First-principles data

Q: What does HSE12 give for orthorhombic Ir₃Ga in Cmmm, #65?
A: The unit cell volume is 111.6 Å³ and the number of formula units Z is 2.

Q: What does PET-OMat-S (machine-learned potential) give for rhombohedral ordered In₀.₈Al₀.₂P₀.₂Sb₀.₈ in R3m, #160?
A: The unit cell volume (hexagonal axes, 30 atoms) is 994.3 Å³ and the volume per atom is 33.14 Å³.

Q: What does r²SCAN give for NiZrTe2 in P3m1?
A: The unit cell volume (Z = 1) is 107.8 Å³.

Task: estimate the r²SCAN+U result for Mn3CrO2F4 in Ibca.
Answer: unit cell volume 1014 Å³, number of atoms in the cell 80 and volume per atom 12.68 Å³

Q: What does GGA-PBEsol give for rhombohedral Pb₃Si₃N₈ in R3, #146?
A: The unit cell volume (hexagonal axes) is 537.9 Å³ and the number of atoms in the cell is 42.

Q: What does r²SCAN give for ScVRh2Sb2 in Pmn21?
A: The unit cell volume is 231.6 Å³ and the number of formula units Z is 2.

Task: estimate the SevenNet-0+D3(BJ) (machine-learned potential) result for SrZnNF in P4/nmm.
Answer: unit cell volume (Z = 2) 112.2 Å³

Task: estimate the r²SCAN+U result for VF3 in I41/a.
Answer: unit cell volume 557.1 Å³ and number of atoms in the cell 32